Simulation summary

Calculations on Ba4Pb3Ti4Nb4O24 (space group No. 215) (gap: HSE06) with Meep, on r2SCAN yield a mask's best-focus shift between two pitches of 7.0 nm and a contrast for dense lines and spaces on the mask of 99.5 %.